DFT results

Q: What does hybrid DFT (HSE06) give for CsFeBr₄ [P4/mmm]?
A: The magnetic moment per formula unit is 0.00 μB.

Q: What does r2SCAN+rVV10 give for LaSnTaO₆ [P4/mmm]?
A: The magnetic moment per formula unit is 0.00 μB.

Q: What does DFT (r2SCAN) give for Ba3Sr3Zn2In [P-62m]?
A: The magnetic moment per formula unit is 0.73 μB.

Q: What does DFT (r2SCAN) give for Sc₂MnIr [Fm3̄m]?
A: The magnetic moment per formula unit is 3.98 μB.

Q: What does DFT (r2SCAN) give for α-cadmium diphosphide?
A: The magnetic moment per formula unit is 0.00 μB.

Q: What does DFT (r2SCAN) give for LuTa₇O₁₉ [P6̄c2]?
A: The magnetic moment per formula unit is 0.00 μB.

Q: What does DFT (r2SCAN) give for NaB₂PO₆ [P2₁]?
A: The magnetic moment per formula unit is 0.00 μB.

Task: estimate the DFT (r2SCAN) result for Ti₃Sb₄O₁₂ [I4̄3d].
Answer: magnetic moment per formula unit 0.00 μB

Q: What does r2SCAN+rVV10 give for Cd(OH)Cl (cadmium chloride hydroxide) [R3m]?
A: The magnetic moment per formula unit is 0.00 μB.

Task: estimate the hybrid DFT (HSE06) result for NaFePO₅ [P1].
Answer: magnetic moment per formula unit 0.00 μB

Q: What does DFT (r2SCAN) give for LuNiCd₇ [Cmcm]?
A: The magnetic moment per formula unit is 0.00 μB.

Task: estimate the hybrid DFT (HSE06) result for M'-yttrium orthotantalate [P2/c].
Answer: magnetic moment per formula unit 0.00 μB

Q: What does DFT (r2SCAN) give for SrV₃O₈ [P2₁/m] (remark: another spin order may be lower)?
A: The magnetic moment per formula unit is 1.00 μB.

Q: What does r2SCANh give for KNaMo₂O₆ [P4/mmm]?
A: The magnetic moment per formula unit is 0.00 μB.

Task: estimate the HSEsol result for CaY₂Se₄ [P2/m].
Answer: magnetic moment per formula unit 0.00 μB

Q: What does WC give for Ag₂FeBr₄ [Cmmm] (remark: another spin order may be lower)?
A: The magnetic moment per formula unit is 4.00 μB.

Q: What does DFT (r2SCAN) give for HfTaGaC [P-3m1]?
A: The magnetic moment per formula unit is 0.00 μB.

Task: estimate the DFT (r2SCAN) result for SrFeSbO₅ [Pbam].
Answer: magnetic moment per formula unit 0.00 μB

Task: estimate the DFT (r2SCAN) result for TlAgI₂ [I4/mcm].
Answer: magnetic moment per formula unit 0.00 μB

Task: estimate the DFT (r2SCAN) result for Ba₄Ag₃Au₁₅ [R32].
Answer: magnetic moment per formula unit 0.00 μB

Task: estimate the DFT (r2SCAN) result for Sr₆Al₂Sn [Immm].
Answer: magnetic moment per formula unit 0.47 μB

Q: What does r2SCAN+rVV10 give for Pb₃InSe₃Br [Pm3̄m]?
A: The magnetic moment per formula unit is 0.00 μB.

Q: What does r2SCAN+U give for BaYb₂NiO₅ [Immm]?
A: The magnetic moment per formula unit is 0.00 μB.

Q: What does r2SCAN+SOC give for LaCo₂Ga [R3̄m] (remark: other calculations of this phase find no net moment)?
A: The magnetic moment per formula unit is 3.19 μB.

Q: What does DFT (r2SCAN) give for V₂O₂N [C2/m]?
A: The magnetic moment per formula unit is 3.0 μB.

Q: What does DFT (r2SCAN) give for HfOsP [P6̄2m]?
A: The magnetic moment per formula unit is 0.00 μB.

Task: estimate the DFT (r2SCAN) result for V₃Cr₂IrSi₂ [Pmm2].
Answer: magnetic moment per formula unit 0.00 μB

Q: What does DFT (r2SCAN) give for V₅Mo₆Al [Cmmm]?
A: The magnetic moment per formula unit is 2.17 μB.

Q: What does DFT (PBEsol) give for TiWSi₂O₈ [Imm2] (remark: doubtful: two programs disagree under PBEsol; another spin order may be lower)?
A: The magnetic moment per formula unit is 1.09 μB.

Q: What does DFT (r2SCAN) give for NaCrON [Pna2₁]?
A: The magnetic moment per formula unit is 2.0 μB.

Task: estimate the HSEsol result for HfRh₃ [Pm3̄m].
Answer: magnetic moment per formula unit 0.00 μB

Task: estimate the DFT (r2SCAN) result for Sr₄Hf₃Si(BO₃)₈ [R3̄].
Answer: magnetic moment per formula unit 0.00 μB